DFT results

RbPt4Sn12 [Im-3]
functional: the Boltzmann equation for a metal (on r2SCAN's electron-phonon coupling, with PBEsol's spin-orbit correction)
electron MFP at 300 K (r²SCAN, incl. SOC correction if any): 4.2 nm
phonon-limited electrical resistivity at 300 K: 82.58 μΩ cm
r2SCAN resistivity of a square wire of width 8 nm at 300 K, including any spin-orbit correction: 129.4 μΩ cm
r2SCAN Drude scattering time τ of electrons at 300 K, including any SOC correction: 8.4 fs
maximum-to-minimum directional resistivity ratio from r2SCAN with any spin-orbit coupling correction: 1.00
phonon-limited resistivity at 300 K along the most conductive direction (r2SCAN, with any spin-orbit correction): 82.58 μΩ cm

eta-Hf3N2 [R-3m]
functional: the Boltzmann equation for a metal (on r2SCAN's electron-phonon coupling, with PBEsol's spin-orbit correction)
electron MFP at 300 K (r²SCAN, incl. SOC correction if any): 7.2 nm
phonon-limited electrical resistivity at 300 K: 30.23 μΩ cm
r2SCAN resistivity of a square wire of width 8 nm at 300 K, including any spin-orbit correction: 39.0 μΩ cm
r2SCAN Drude scattering time τ of electrons at 300 K, including any SOC correction: 13.3 fs
maximum-to-minimum directional resistivity ratio from r2SCAN with any spin-orbit coupling correction: 1.77
phonon-limited resistivity at 300 K along the most conductive direction (r2SCAN, with any spin-orbit correction): 21.49 μΩ cm